Calculated properties

manganous sulfide (space group Cmc2₁)
functional: r²SCAN
conventional cell volume (Z = 4): 171.3 Å³